Calculations on FeSb4O12 in P1 with r²SCAN+U yield a formation energy of -1.42 eV per atom.

Calculations on monoclinic ordered V5In0.5Ga0.5 in C2/m (-1% biaxial strain in the (100) plane) with PBEsol yield a min. optical phonon freq. at Γ (imag. as negative) of 83.53 cm⁻¹.

With r2SCAN, we obtain for hexagonal intermetallic CaLaPd4In2 in P-6m2 a NN Pd–In separation of 2.75 angstrom, a NN Ca–Pd separation of 3.00 angstrom and a NN La–Pd separation of 3.04 angstrom.

With r2SCAN, we obtain for tetragonal intermetallic Hf2Co2In in P4/mbm a magnitude of m_s(Co) with SOC of 1.34 μB.